Simulation summary

NaCrVF$_6$ [P312] by r²SCAN+U => cell volume V 115.6 Å³, number of formula units Z 1
PtRhCu$_2$ [C2/m] by SevenNet-0 (machine-learned potential) => unit cell volume (Z = 2) 109.2 Å³
ZrGe$_2$O$_6$ [P$\bar{3}$1m] by r²SCAN+D3(BJ)-ATM => unit cell volume (9 atoms) 93.63 Å³
TiRhAu [C2/c] by r²SCAN+SOC => unit-cell volume 186.0 Å³, number of atoms in the cell 12, volume per atom 15.50 Å³
ZrV$_3$Co$_4$Ge$_4$ [Pm] by MACE-MPA-0 (machine-learned potential) => unit cell volume 163.9 Å³, number of formula units Z 1, volume per atom 13.66 Å³
Pb5S4Te [R-3m] by DFT-LDA => volume of the conventional unit cell (hexagonal axes) 793.4 Å³, number of atoms in the cell 30
Sc$_6$PAs$_5$ [C2/m] by PET-MAD-S 1.6 (machine-learned potential) => volume of the unit cell (Z = 2) 487.6 Å³
Bi$_2$CuAgO$_4$ [P$\bar{6}$m2] by GGA-PBEsol => unit-cell volume 141.0 Å³, number of formula units Z 1
BaIn$_3$Sn [I4mm] by r²SCAN => volume of the conventional unit cell (10 atoms) 311.7 Å³
CrFe$_2$Pd$_2$ [I4/mmm] by r²SCAN (remark: doubtful) => cell volume (10 atoms) 137.0 Å³, volume per atom 13.70 Å³
AlIr [R-3m] by r²SCAN => volume of the conventional unit cell (hexagonal axes) 84.38 Å³, number of formula units Z 3
In$_6$PAs$_2$Sb$_3$ [Cm] by GGA-PBE => volume of the conventional unit cell (24 atoms) 641.2 Å³
Sc3AgGa2 [P-3m1] by r²SCAN => unit cell volume 230.2 Å³, number of formula units Z 2
Pb$_2$Si$_7$C [Cm] by GGA-PBEsol => unit cell volume 425.4 Å³, number of atoms in the cell 20
BaAl$_2$SnO$_6$ [P4/mmm] by mBEEF => unit cell volume 106.5 Å³, number of atoms in the cell 10
MgAgAs-type ErPdSb by r²SCAN => cell volume 280.7 Å³, number of formula units Z 4
CoAgRu [P2/m] by r²SCAN => cell volume V (6 atoms) 85.35 Å³
CsCdP [P$\bar{6}$m2] by r²SCAN => conventional cell volume (Z = 1) 98.22 Å³, volume per atom 32.74 Å³
Na$_3$OI [Pm$\bar{3}$m] by GGA-PBEsol => unit cell volume (5 atoms) 101.9 Å³
RuAgO4 [I41/a] by MACE-MPA-0 (machine-learned potential) => unit-cell volume 331.0 Å³, number of atoms in the cell 24, volume per atom 13.79 Å³
Ba$_2$LaBiO$_6$ [C2/m] by SevenNet-0 (machine-learned potential) => cell volume V 351.9 Å³, number of formula units Z 2
AgBaLaTeO6 [F-43m] by GGA-PBE => unit cell volume (40 atoms) 601.2 Å³, volume per atom 15.03 Å³
Hf$_4$N [Cmce] by r²SCAN => unit-cell volume 370.4 Å³, number of atoms in the cell 20, volume per atom 18.52 Å³
SnGeBi$_2$Sb$_2$Te$_8$ [P2] by GGA-PBE => conventional cell volume 490.0 Å³, number of formula units Z 1
SbB$_3$S$_6$ [R3] by r²SCAN => volume of the unit cell (hexagonal axes, Z = 3) 930.3 Å³
MgCd$_3$Sb$_8$ [C222] by r²SCAN+rVV10 => unit-cell volume 748.1 Å³, number of formula units Z 2, volume per atom 31.17 Å³
monoclinic GeP [C2/m] by r²SCAN => cell volume (24 atoms) 546.5 Å³, volume per atom 22.77 Å³
cubic Rb$_2$Se by r²SCAN => conventional cell volume (Z = 4) 521.1 Å³
AgGaAl$_2$As$_2$Te$_2$ [P$\bar{4}$m2] by HSE => volume of the unit cell (8 atoms) 213.3 Å³, volume per atom 26.66 Å³
La$_2$GeAt$_2$ [P$\bar{3}$m1] by r²SCAN+rVV10 => conventional cell volume 195.1 Å³, number of atoms in the cell 5
MgHg$_3$S$_2$Se$_2$ [R3m] by DFT-LDA => unit cell volume (hexagonal axes, 24 atoms) 613.3 Å³
TaNbCSi [R3m] by DFT-LDA => conventional cell volume (hexagonal axes) 163.8 Å³, number of formula units Z 3, volume per atom 13.65 Å³